{"formula": "CoP₂Ru", "sg": "P2₁/m", "xc": "r2SCAN", "unit-cell volume (Z = 2) [Å³]": 100.3}